Simulation summary

DFT (PBEsol) predicts that Sn3Cd3Cu2O8 (space group C2) has a unit cell volume of 462.8 Å³ and a number of formula units Z of 2.
r2SCAN+rVV10 gives VP2O7 (space group Fdd2) a unit cell volume (Z = 8) of 1000 Å³ and a volume per atom of 12.50 Å³.
r2SCAN+rVV10 predicts that BaV2O6 (space group C2/m) has a volume of the unit cell of 241.4 Å³ and a number of atoms in the cell of 18.
SevenNet-0 (machine-learned potential) gives ZnPb4S5 (space group I-4m2) a volume of the conventional unit cell (20 atoms) of 641.2 Å³.
DFT (PBEsol) gives InLaSe2 (space group Pmc2_1) a cell volume V of 204.6 Å³ and a number of formula units Z of 2.
r2SCAN meta-GGA predicts that AcBr2I (space group Cmcm) has a cell volume of 558.4 Å³, a number of atoms in the cell of 16 and a volume per atom of 34.90 Å³.
r2SCAN meta-GGA predicts that CdRuY4 (space group F-43m) has a cell volume (96 atoms) of 2527 Å³.
DFT-LDA predicts that CaHOBr (space group P6_3mc) has a unit cell volume of 127.7 Å³ and a number of formula units Z of 2.
r2SCAN meta-GGA predicts that AuPdZr4 (space group P4/mmm) has a unit cell volume (Z = 1) of 123.5 Å³ and a volume per atom of 20.58 Å³.
DFT (PBEsol) gives Zn4CdS3Se2 (space group R3m) a cell volume (hexagonal axes) of 645.7 Å³ and a number of formula units Z of 3.
SevenNet-0 (machine-learned potential) gives YCaS2 (space group P6_3/mmc) a unit-cell volume (8 atoms) of 181.4 Å³.
DFT (PBEsol) gives ordered CoNiGe0.5Si0.5 (space group P4/mmm) a unit cell volume (12 atoms) of 148.8 Å³.